{"compound": "YPtP", "space_group": "P-6m2", "method": "PBEsol with spin–orbit coupling", "superconducting temperature at other mu star (0.10) [K]": 1.2, "superconducting temperature at other mu star (0.16) [K]": 0.31}
{"compound": "GeTiO₄", "space_group": "Cc", "method": "DFT-r2SCAN", "mean distance from the Ti site to its 4 nearest neighbours [Å]": 1.802}
{"compound": "monoclinic Cr₃Se₄", "method": "DFT-r2SCAN", "mean phonon frequency (Cr) [cm-1]": 196, "mean phonon frequency (Se) [cm-1]": 148}
{"compound": "SiS₂", "space_group": "Pa3̄", "method": "mBEEF", "remark": "doubtful: it includes the strain energy of another functional's geometry", "energy of formation [eV/atom]": -0.07, "experiment": "SiS2 (Ibam): formation enthalpy -250.6 kJ/mol, or -0.8658 eV/atom (298 K)"}
{"compound": "HfNb2Ga2", "space_group": "P4/mbm", "method": "DFT-r2SCAN", "states at the Fermi level [per eV per atom]": 0.61}
{"compound": "MnZrF6", "space_group": "R-3", "method": "DFT-PBEsol", "lowest optical phonon at the zone centre (negative if imaginary) [cm⁻¹]": 19.66}
{"compound": "FeCoNiPt", "space_group": "Pmmm", "method": "DFT-r2SCAN", "interband ε2 (3 eV)": 15, "interband ε2 (5 eV)": 5.9}
{"compound": "TaNbW6", "space_group": "Cmmm", "method": "DFT-r2SCAN", "shear modulus [GPa]": 128, "Young's modulus [GPa]": 335, "Poisson ratio": 0.31, "density [g/cm³]": 17.5, "hydrostatic bulk modulus [GPa]": 287, "universal anisotropy index": 0.10}
{"compound": "Y₂ScIrGa₃Ge₂", "space_group": "Amm2", "method": "DFT-r2SCAN", "nearest neighbours (Ir–Ga) [Å]": 2.60, "nearest neighbours (Ga–Ge) [Å]": 2.66, "nearest neighbours (Sc–Ir) [Å]": 2.71, "nearest neighbours (Y–Ir) [Å]": 2.88}
{"compound": "C₁₂H₁₆Cl₂CuN₄O₄", "space_group": "P2₁/c", "method": "r2SCAN+rVV10 shifted to the HSE06 gap", "refractive index at 589 nm (at 12° from c)": 1.52, "refractive index at 589 nm (along b)": 1.79, "refractive index at 589 nm (at 34° from a)": 1.80}
{"compound": "MgAg3Al2", "space_group": "P4/mmm", "method": "DFT-r2SCAN", "states at the Fermi level per eV per atom of its element (Ag 4d)": 0.044, "states at the Fermi level per eV per atom of its element (Al 3p)": 0.23}
{"compound": "Ag2Cr2TiSe6", "space_group": "P-31m", "method": "DFT-r2SCAN", "gap slope with pressure [meV/GPa]": -29.8, "calculated gap slope with log volume [eV]": 1.90, "log moment slope with log volume": 0.33, "hydrostatic bulk modulus [GPa]": 63.8}